DFT-PBEsol run on Ta3NbAs4P4 [P1] finished: cell volume V (12 atoms) = 200.4 Å³, volume per atom = 16.70 Å³
DFT-r2SCAN run on Na2FeS2 [Ibam, #72] finished: cell volume V (20 atoms) = 406.4 Å³
DFT-HSE06 run on La2ZnNiO6 [R-3, #148] finished: unit cell volume (hexagonal axes) = 344.1 Å³, number of atoms in the cell = 30, volume per atom = 11.47 Å³
DFT-PBE run on CrNbN2 [P3m1, #156] finished: volume of the conventional unit cell (Z = 1) = 47.26 Å³